First-principles data

Compound  Space group  System  Theory  Remark  Result
4H-SiC  #186  (Sc_Si + P_C) complex  r2SCAN  -  complex binding energy for (P_C-Sc_Si)^{1+} from P_C^{1+} + Sc_Si^{0} (positive if bound) 0.40 eV; complex binding energy for (P_C-Sc_Si)^{0} from P_C^{1+} + Sc_Si^{1-} (positive if bound) 0.57 eV
alpha-quartz SiO2  P3221  Ge on Si's site next to Hf on Si's site  HSE06  -  complex binding energy for Fermi level at the valence band maximum (positive if bound) -0.06 eV; complex binding energy for Fermi level in the middle of the gap (positive if bound) -0.06 eV; complex binding energy for neutral pair from neutral constituents (positive if bound) -0.06 eV
c-BN  -  (Mg_B + Be_B) complex  HSE06  -  complex binding energy for (Be_B-Mg_B)^{0} from Be_B^{1-} + Mg_B^{1+} (positive if bound) 0.94 eV; complex binding energy for (Be_B-Mg_B)^{1-} from Be_B^{1-} + Mg_B^{0} (positive if bound) 0.46 eV; complex binding energy for (Be_B-Mg_B)^{2-} from Be_B^{1-} + Mg_B^{1-} (positive if bound) -0.76 eV
alpha-Al2O3  -  (V_O + Zn_Al) complex  r2SCAN  -  complex binding energy for (Zn_Al-V_O)^{2+} from Zn_Al^{0} + V_O^{2+} (positive if bound) 0.84 eV; complex binding energy for (Zn_Al-V_O)^{1+} from Zn_Al^{1-} + V_O^{2+} (positive if bound) 1.63 eV; complex binding energy for (Zn_Al-V_O)^{0} from Zn_Al^{1-} + V_O^{1+} (positive if bound) 1.29 eV; complex binding energy for (Zn_Al-V_O)^{1-} from Zn_Al^{1-} + V_O^{0} (positive if bound) 1.43 eV
ZrHfO4  #7  (Si_Hf + Sc_Hf) complex, an ordered alloy  HSE06  -  complex binding energy for (Sc_Hf-Si_Hf)^{0} from Sc_Hf^{1-} + Si_Hf^{1+} (positive if bound) 0.31 eV; complex binding energy for (Sc_Hf-Si_Hf)^{1-} from Sc_Hf^{1-} + Si_Hf^{0} (positive if bound) 0.10 eV
hexagonal La2O3  P-3m1  Ge on La's site next to Hf on La's site  HSE06  the host may rearrange around Ge_La–Hf_La(0)  complex binding energy for (Ge_La-Hf_La)^{0} from Ge_La^{1-} + Hf_La^{1+} (positive if bound) 0.52 eV
zinc-blende GaAs  -  (V_As + B_Ga) complex  HSE06  the host may rearrange around B_Ga–v_As(-1); B_Ga–v_As can rearrange into a lower defect; v_As can rearrange into a lower defect  complex binding energy for Fermi level at the conduction band minimum (positive if bound) -0.29 eV
beta-Ga2O3  C2/m  Ca on Ga's site next to N on O's site  r2SCAN  Ca_Ga–N_O(+1) has rearranged away from the named sites; the host may rearrange around Ca_Ga–N_O(+1)  complex binding energy for (Ca_Ga-N_O)^{1+} from Ca_Ga^{1-} + N_O^{2+} (positive if bound) 1.14 eV
zinc-blende BAs  -  (V_As + Si_As) complex  r2SCAN  Si_As–v_As(-2) can rearrange into a lower defect; v_As(-1) can rearrange into a lower defect  complex binding energy for (Si_As-V_As)^{2-} from Si_As^{1-} + V_As^{1-} (positive if bound) -0.42 eV